Simulation summary

ecandrewsite (ZnTiO3) by r2SCAN meta-GGA → density 5.20 g/cm³, signed distance to the hull of all other phases (positive above) 9 meV per atom, cohesive energy of the solid 5.59 eV/atom; vs experiment: density = 5.16 g/cm³
TlGaSn2Se6 (#1) by r²SCAN+rVV10 → density 5.60 g/cm³, signed distance to the hull of all other phases (positive above) 26 meV per atom, cohesive energy of the solid 3.36 eV/atom; vs experiment: TlGaSn2Se6 (trigonal, R3): density = 5.6301 g/cm³ (X-ray density)
FeIrF6 (#148) by r2SCAN meta-GGA → density 6.08 g/cm³, cohesive energy of the solid 4.21 eV/atom
TlAlI4 (I-4) by r²SCAN+rVV10 → density 4.99 g/cm³, signed distance to the hull of all other phases (positive above) 36 meV per atom, cohesive energy of the solid 2.73 eV/atom